Calculated properties

Ta2NiIrPt2Zn2 [C222], +0.8% biaxial strain in the (001) plane; DFT-r2SCAN; atomic volume: 14.8 Å³ per atom